PET-OMat-S (machine-learned potential) predicts that MoPtCo6 (P4/mmm) has a unit cell volume (8 atoms) of 94.21 Å³.
r2SCAN+rVV10 gives CuSn2O3 (P21/c) a unit cell volume (Z = 12) of 984.2 Å³ and a volume per atom of 13.67 Å³.